DFT results

## Sr4GeTe2 (space group I-42d), (211) surface
r2SCAN+rVV10 results
remark: may be polar
surface energy per unit area: 0.68 J m⁻²

## ordered Ge$_{0.1875}$Si$_{0.8125}$(010) slab (space group P1)
r²SCAN results
surface energy per unit area: 1.53 J m⁻²

## CdC$_{12}$N$_{2}$H$_{10}$Br$_{2}$(100) slab (space group P$\bar{1}$), top layer Br, then H
r2SCAN+rVV10 results
surface energy per unit area: 0.23 J m⁻²

## Cs$_{4}$SrBr$_{6}$(12$\bar{3}$2) slab (space group R$\bar{3}$c)
r2SCAN+rVV10 results
surface energy per unit area: 0.25 J m⁻²

## MgAs$_{4}$(113) slab (space group P4$_{1}$2$_{1}$2)
r²SCAN results
remark: may be polar
surface energy per unit area: 0.74 J m⁻²

## RbLiCrO$_{4}$(11$\bar{2}$0) slab (space group P31c), spin-restricted
r²SCAN results
surface energy per unit area: 0.37 J m⁻²

## SrBiO3 (space group P21/c), (010) surface
r²SCAN results
surface energy per unit area: 0.71 J m⁻²

## Ca$_{2}$NCl(11$\bar{2}$0) slab (space group P6$_{3}$/mmc), film 3.6 angstroms in thickness
HSE06 results
surface energy per unit area: 0.69 J m⁻²